DFT results

Formula & Symmetry & Method & Remark & ΔHf [eV per atom] \\
\hline
Na5SbO5 & C2/c & DFT (r2SCAN) & - & -1.71 \\
Bi4La5Se & Immm & r2SCAN+rVV10 & - & -1.49 \\
CuLiO2 & C2/m & r2SCAN+U & - & -1.24 \\
Ir4La3Mg4 & Immm & DFT (r2SCAN) & - & -0.56 \\
N3TaTi2 & I4/mmm & SOGGA & - & -1.69 \\
Al5Cu4Ni & P4/mmm & hybrid DFT (HSE06) & - & -0.29 \\
AlC2Zr4 & Cmcm & DFT (r2SCAN) & - & -0.73 \\
PtNiCu2Al6 & P3m1 & hybrid DFT (HSE06) & doubtful: it includes the strain energy of another functional's geometry & -0.58 \\
BiCuO9Sr2Ti2 & Cc & DFT (r2SCAN) & - & -2.58 \\
ordered Mg0.4Hg0.6Se & I-4m2 & WC & - & -0.66 \\
Pd3SSe4Sn & P3m1 & rev-vdW-DF2 & - & -0.30 \\
B10La2O19Y & C2 & DFT (r2SCAN) & - & -2.87 \\